Calculated properties

When cubic WRuGe2 (space group Fm-3m) is calculated with PBE, the mean atomic volume is 14.9 A^3/atom. When rhombohedral W4Mo (space group R-3m) is calculated with PBEsol, the N(E) within ~0.2 eV of EF is 0.490 states/eV per atom, the polarization-averaged intraband plasma energy is 7.767 eV, the intraband plasma frequency ωp (E ∥ ab) is 7.757 eV, the ωp ∥ c is 7.788 eV, the bulk resistivity × MFP, directional mean is 7.697 10⁻¹⁶ Ω m² and the ρλ perpendicular to the c-axis is 7.703 10⁻¹⁶ Ω m². When BiTeI (space group P3m1) is calculated with r2SCAN+rVV10, the ρ is 6.64 g/cm3, the signed distance to the hull of all other phases (positive above) is -32 meV/atom and the cohesion energy is 2.55 eV atom⁻¹. Experiment gives it a density of 6.91 g/cm³. We ran PET-OMat-S (machine-learned potential) on trigonal CaSn2Sb2 (space group P-3m1) and found that its mean atomic volume is 32.1 A^3/atom.